r²SCAN predicts that trigonal Al1 F6 K2 (P-3m1, trigonal) has a net moment of 1.00 μB/formula unit.
r²SCAN gives tetragonal Si3 W5 (P4/nmm, tetragonal) a net moment of 0.00 μB/formula unit.
r²SCAN+D4 predicts that monoclinic GeAs has a net moment of 0.00 μB/formula unit.
rev-vdW-DF2 predicts that hexagonal Co1 Fe1 Si1 (P63/mmc, hexagonal) has a net moment of 2.18 μB/formula unit.
HSE06 gives Li16Fe8B7CO32 (C2) (remark: the magnetic order is undecided) a net moment of 1.00 μB/formula unit.
r²SCAN gives FeTl12 (Im-3) (remark: another spin order may be lower) a net moment of 2.96 μB/formula unit.
PBE gives tetragonal Pt5 V11 (P-4m2, tetragonal) a net moment of 0.00 μB/formula unit.
r²SCAN+U gives monoclinic Mg3 O5 W1 (C2/m, monoclinic) a net moment of 0.00 μB/formula unit.
r²SCAN+rVV10 gives Pd5Se4 (P21/c) a net moment of 0.00 μB/formula unit.
r²SCAN+rVV10 gives FeB-type MnB (Pnma, orthorhombic) a net moment of 2.1 μB/formula unit.
r²SCAN+D4 gives trigonal Bi7 Ge8 Sc1 Te20 (P3m1, trigonal) a net moment of 0.00 μB/formula unit.
r²SCAN+rVV10 gives KBaYWO6 (P42/mmc) a net moment of 0.00 μB/formula unit.
r²SCAN gives hexagonal Ca1 Y3 (P63/mmc, hexagonal) a net moment of 0.00 μB/formula unit.
LDA predicts that tetragonal Co2 Fe5 Rh1 (I4/mmm, tetragonal) (remark: another spin order may be lower) has a net moment of 17.56 μB/formula unit.
MS-PBEl gives cubic Cu2 Gd1 In1 (Fm-3m, cubic) (remark: other calculations of this phase find no net moment) a net moment of 7.21 μB/formula unit.
r²SCAN+rVV10 gives triclinic C22H30CuN4O14S2 (P-1, triclinic) a net moment of 1.00 μB/formula unit.